Computed values

## ordered GeSe0.5Te0.5 (space group R3m, no. 160)
r2SCAN+rVV10 results
lowest optical phonon frequency at Γ (imaginary shown as negative): 52.48 cm-1

## CaZn2GaGe (space group Imm2, no. 44)
r²SCAN results
imaginary part of the interband dielectric function at 3 eV: 21
imaginary part of the interband dielectric function at 5 eV: 6.4

## Ca3PtGe3 (space group C2/m)
r²SCAN results
DOS at EF with SOC: 0.26 per eV per atom

## BaB2S4 (space group Cc, no. 9), hole carriers
r2SCAN+SOC results
maximum PF/τ at 300 K: 15 ×10¹⁰ W/(m K² s)
maximum PF/τ at 600 K: 20 ×10¹⁰ W/(m K² s)
maximum PF/τ at 900 K: 20 ×10¹⁰ W/(m K² s)

## CaMnAs2O7 (space group P21/c)
r2SCAN+U results
magnetic moment per atom: 0.00 μ_B/atom

## BeCN2 (space group I-42d, no. 122), substitutional aluminum on the beryllium site (AlBe), chemical potential limit: equilibrium with host decomposition phases
r2SCAN with HSE06 band edges results
formation energy at the VBM for charge state +1: -1.32 eV
formation energy at the VBM for charge state 0: 3.09 eV
formation energy at the VBM for charge state -1: 6.10 eV
formation energy at the VBM for charge state -2: 11.88 eV
formation energy at the VBM for charge state -3: 16.03 eV

## ZnSiAsP (space group Cc, no. 9)
HSE06+SOC results
undoped conductivity σ divided by scattering time τ at 900 K: 9.8e-05 ×10¹⁸ per Ω m s

## BaVAs2O8 (space group P21/c, no. 14)
r2SCAN+U results
one-dimensional rms displacement of Ba atoms at 298 K: 0.115 angstrom
one-dimensional rms displacement of V atoms at 298 K: 0.089 angstrom
one-dimensional rms displacement of As atoms at 298 K: 0.086 angstrom
one-dimensional rms displacement of O atoms at 298 K: 0.119 angstrom

## a-Ga0.6Sn0.4O1.7
r2SCAN+rVV10 results
remark: a learned potential made the glass
harmonic cV at 100 K: 0.176 J/(g K)
harmonic cV at 150 K: 0.266 J/(g K)
harmonic cV at 200 K: 0.336 J/(g K)
harmonic cV at 250 K: 0.390 J/(g K)
harmonic cV at 300 K: 0.430 J/(g K)
harmonic cV at 400 K: 0.482 J/(g K)

## AsSe2 (111) surface (space group C2, no. 5)
r2SCAN+rVV10 results
remark: may be polar
surface energy per unit area: 0.39 J/m²

## SrPbMnBr6 (space group P-31c, no. 163)
r2SCAN+U+rVV10 results
electron band mass: 0.72 m_0

## TaNbW8Mo2 (space group P-1, no. 2)
DFT-LDA results
remark: doubtful: it includes the strain energy of another functional's geometry
formation energy referenced to the C2/m phases of NbW4Mo and TaW4Mo: 0.038 meV atom⁻¹

## Zn2AuGaTe4 (space group I-42m, no. 121)
r2SCAN+rVV10 shifted to the HSE06 gap results
theoretical blueshift of the absorption onset from the bandgap: 0.04 eV
lowest photon energy with direct absorption coefficient α_dir ≥ 10 μm⁻¹: 2.35 eV
direct optical absorption coefficient α at λ = 589 nm: 6.1 per μm
ideal solar cell efficiency for a 0.5 μm thick absorber with direct absorption only: 31.4 %

## Pd7Au2 (space group P-31m)
r²SCAN results
product of resistivity and electron mean free path along the least favourable axis: 8.92 ×10⁻¹⁶ Ω m²
current spin polarization: 12 %

## C15H18N2O2S (space group P-1), H vacancy
HSE results
(+1/0) CTL above the VBM: 1.20 eV
(+1/0) CTL below the CBM: 2.75 eV
(0/−1) CTL above the VBM: 3.11 eV
(0/−1) CTL below the CBM: 0.84 eV

## Sc8FeCu2 (space group C2/m, no. 12)
r²SCAN results
incompressibility: 71 GPa

## NbNi0.5Cr0.5P (space group Pnma, no. 62), random mixed crystal
r²SCAN results
mean atomic volume: 13.2 Å3/atom

## Y4RhSe3 (110) surface (space group Cmcm, no. 63)
RPBE results
nitrogen adsorption energy calculated with the RPBE functional: -0.98 eV

## GeBiSbTe4, 2D slab
HSEsol results
theoretical smallest valence-to-conduction band gap at the same k-point: 0.745 eV

## Sc4RhAgAu2 (space group R-3m, no. 166)
r²SCAN results
imaginary part of the interband dielectric function at 3 eV: 8.3
imaginary part of the interband dielectric function at 5 eV: 8.3

## TiCu2Au (space group F-43m, no. 216)
r²SCAN results
DOS at EF with SOC: 0.74 per eV per atom

## PtGeS3 (space group C2/m)
r2SCAN+SOC results
carrier concentration n = p in the undoped material at 900 K: 2.3e+16 per cm³

## Ni0.6Fe0.13Cr0.05Si0.1B0.12 metallic glass
r²SCAN results
remark: a learned potential made the glass
density: 7.81 g/cm3

## Ag2Hg3US6 (space group C2/m, no. 12)
r2SCAN+rVV10 results
mean atomic volume: 23.1 Å3/atom